## amorphous Zn62Al38 oxide
r2SCAN+rVV10 results
remark: a learned potential made the glass; this method failed its lab check; its conductivities tend to be low
thermal conductivity at 300 K from Allen-Feldman theory: 0.789 W/mK
thermal diffusivity α at 300 K: 0.311 mm²/s

## BaReO4F (C2/m, No. 12)
r²SCAN results
computed Eg^dir (with SOC): 4.35 eV

## Be2PN3 (Cmc2_1, No. 36)
r²SCAN results
position of the strongest infrared absorption band: 726 cm^-1
absolute infrared intensity of the most intense band: 1626 km/mol
total IR intensity: 6970 km/mol
highest polar LO phonon frequency: 1199 cm^-1

## Mo2IrPt (Pmm2, No. 25)
r²SCAN results
electronic density of states at the Fermi level N(EF): 0.51 per eV per atom

## vanadium dioxyfluoride (VO2F) (Pnma, No. 62), for T = 300 K
r2SCAN+rVV10 results
phononic part of the thermal conductivity: 4.7 W/mK
isotope-pure lattice thermal conductivity (LTC): 4.7 W/mK
κL at 100 nm grain size: 4.1 W/mK
lattice heat diffusivity: 1.8 mm²/s
CV: 2.56 MJ/(m³ K)
Cv-weighted anharmonic phonon linewidth as % of frequency: 2.3

## perovskite iron(II) titanate
r2SCAN+U results
E_hull: 63 meV/atom
density: 4.97 g/cm^3
experiment: FeTiO3 (ilmenite, R-3): density 4.7 g/cm³

## Cmcm YGe(001) on Fm-3m KCl(100)
r2SCAN+rVV10 with HSE06 band edges results
remark: this method failed a lab check: a barrier's change between two metals on one substrate
Ec − EF at the interface: 1.07 eV
EF − Ev at the interface: 5.53 eV

## SrI2·6H2O (P321), (02-21) surface
r2SCAN+rVV10 results
remark: perhaps lowered by a distortion
surface energy per unit area: 0.2 J/m2

## K3NiO2 (P4_2/mnm, No. 136)
r2SCAN + spin-orbit coupling results
magnetic anisotropy energy density: 0.41 MJ/m³
magnetic anisotropy energy (MAE): 0.32 meV per magnetic atom
spin-only magnetisation: 0.09 T

## Pt3Sb2S2 (I2_13, No. 199)
r²SCAN results
S 3p electron count per atom (filled states): 4.4
normalized first moment of the occupied S 3p projected density of states about EF: -4.42 eV

## In2SbTe3 (P-3m1, No. 164)
rev-vdW-DF2 results
cell volume per atom: 31 Å^3/atom

## InGaP (In content 75%)/InGaP (In content 62.5%) heterostructure, coherently strained to (110)-oriented In0.75Ga0.25P
HSE06 + spin-orbit coupling results
electron barrier from In0.75Ga0.25P into In0.625Ga0.375P: 0.0290 eV
hole barrier from In0.75Ga0.25P into In0.625Ga0.375P: -0.0259 eV
computed Eg(In0.75Ga0.25P): 1.56 eV
computed Eg(In0.625Ga0.375P): 1.57 eV

## cobalt distannide (CoSn2) (I4/mcm, No. 140), +1.6% equibiaxial strain in (100)
rSCAN results
average DOS within approximately ±0.2 eV of the Fermi level: 0.487 states/eV per atom

## Sr3AuIn3Ge2 (P-62m, No. 189)
PET-OMAD-S (machine-learned potential) results
elastic stiffness coefficient c44: 41.50 GPa
Hill-averaged Poisson ratio: 0.223
isotropic aggregate VP: 3.638 km/s
polycrystalline transverse sound velocity: 2.172 km/s
Debye temperature ΘD from the average sound velocity: 243.8 K

## K2CuIn3Se6 (C2/c, No. 15), structure relaxed with r2SCAN+rVV10
r2SCAN+rVV10 with independent particles and HSE06's gap, where absorption reaches 1 per μm results
computed optical band gap energy: 1.88 eV

## HfZrPd (P4/nmm, No. 129)
r²SCAN results
cell volume per atom: 20 Å^3/atom

## Sc5Pd2Au (I4/mcm, No. 140), Zr_Sc center (12-fold site), 1-in-20 replacement
HSE06 results
average DOS within approximately ±0.4 eV of the Fermi level: 0.732 states/eV per atom

## β-silicon nitride, Ge_Si–Ti_Si pair
HSE06 results
remark: shallow levels aren't counted
most positive stable charge state: 0 e

## CsTl2SbO4 (Pmn21)
r2SCAN+rVV10 results
E_hull: 116 meV/atom
cohesive energy (E_coh): 3.73 eV per atom
density: 6.42 g/cm^3
heat of formation with spin-orbit effects included: -1.230 eV per atom

## MnOs2O8 (P-1)
HSE06 results
computed band gap: 1.1 eV

## CoPd5Si3 (Amm2, No. 38), double counting: fixed, bands: pbesol, kelvin: 600
PBEsol+DMFT at 600 K with a fixed double counting, paramagnetic results
PM-state E_gap (DMFT): 0.0 eV
DMFT mass enhancement: 2.39
Sommerfeld constant per formula unit calculated within DMFT: 40.6 mJ/(mol K²)
largest screened local moment along one axis from paramagnetic DMFT: 0.90 Bohr magnetons
largest instantaneous local magnetic moment along one axis from DMFT: 1.58 Bohr magnetons

## arsenic dioxide (AsO2) (Pnma, No. 62), electron carriers
r2SCAN + spin-orbit coupling results
Seebeck coefficient α for a doping density of 1e+18/cm³ at 300 K: -586 uV/K
Seebeck coefficient α for a doping density of 1e+19/cm³ at 300 K: -389 uV/K
Seebeck coefficient α for a doping density of 1e+20/cm³ at 300 K: -200 uV/K
Seebeck coefficient α for a doping density of 1e+21/cm³ at 300 K: -53 uV/K

## WNi (P21/m)
r²SCAN results
second-order elastic constant C11: 525 GPa
second-order elastic constant C12: 173 GPa
second-order elastic constant C13: 183 GPa
second-order elastic constant C22: 456 GPa
second-order elastic constant C23: 217 GPa
second-order elastic constant C33: 420 GPa

## Y6NiRu (Pmc2_1, No. 26)
r²SCAN results
cell volume per atom: 27 Å^3/atom